First-principles data

vdW-DF-cx run on WMoS8 (tungsten molybdenum sulfide) (Amm2, #38) finished: unit cell volume = 1212 Å³, number of formula units Z = 6
GGA-PBEsol run on N1 P1 Sc2 (P4/mmm, #123) finished: unit cell volume = 59.23 Å³, number of formula units Z = 1
r²SCAN run on K-Ca-Pt compound KCa2Pt2 (I4/mmm, #139) finished: unit cell volume = 278.5 Å³, number of atoms in the cell = 10
r²SCAN run on Ca4Al2N (calcium aluminum nitride) (Cmmm, #65) finished: cell volume = 334.3 Å³, number of atoms in the cell = 14, volume per atom = 23.88 Å³